First-principles data

## GaZrSc2O (P4/mmm)
r2SCAN meta-GGA results
energy above hull: 106 meV/atom
cohesive energy: 5.40 eV/atom
states at Fermi level: 0.67 per eV per atom
unenhanced Sommerfeld coefficient: 7.90 mJ/(mol K²)
density: 5.34 g/cm³

## Ni2YGeSi (I4mm)
r2SCAN meta-GGA results
energy above hull: 0.0 meV/atom
cohesive energy: 5.19 eV/atom
states at Fermi level: 0.61 per eV per atom
unenhanced Sommerfeld coefficient: 7.20 mJ/(mol K²)
density: 6.65 g/cm³

## Ru2WSc (P4/mmm)
r2SCAN meta-GGA results
energy above hull: 96 meV/atom
cohesive energy: 6.42 eV/atom
states at Fermi level: 0.73 per eV per atom
unenhanced Sommerfeld coefficient: 6.84 mJ/(mol K²)
density: 11.6 g/cm³
formation energy with spin-orbit coupling: -0.271 eV/atom

## Y8Si3Te3Se (R-3m)
r2SCAN+rVV10 results
energy above hull: 72 meV/atom
cohesive energy: 5.26 eV/atom
states at Fermi level: 0.37 per eV per atom
unenhanced Sommerfeld coefficient: 13.1 mJ/(mol K²)
density: 4.99 g/cm³
formation energy with spin-orbit coupling: -1.299 eV/atom

## Ni6SrGe4 (P-6m2)
r2SCAN meta-GGA results
energy above hull: 57 meV/atom
cohesive energy: 4.45 eV/atom
states at Fermi level: 0.49 per eV per atom
unenhanced Sommerfeld coefficient: 12.5 mJ/(mol K²)
density: 7.92 g/cm³

## AlInSc3 (Cmcm)
r2SCAN meta-GGA results
energy above hull: 81 meV/atom
cohesive energy: 4.01 eV/atom
states at Fermi level: 0.68 per eV per atom
unenhanced Sommerfeld coefficient: 8.00 mJ/(mol K²)
density: 4.24 g/cm³

## Ir2TiZrLa (I-4m2)
r2SCAN meta-GGA results
energy above hull: 23 meV/atom
cohesive energy: 6.55 eV/atom
states at Fermi level: 0.80 per eV per atom
unenhanced Sommerfeld coefficient: 9.40 mJ/(mol K²)
density: 10.25 g/cm³
formation energy with spin-orbit coupling: -0.839 eV/atom

## IrLiNaCl6 (P-31c)
r2SCAN meta-GGA results
energy above hull: 15 meV/atom
cohesive energy: 3.22 eV/atom
states at Fermi level: 0.30 per eV per atom
unenhanced Sommerfeld coefficient: 6.39 mJ/(mol K²)
density: 3.52 g/cm³
formation energy with spin-orbit coupling: -1.290 eV/atom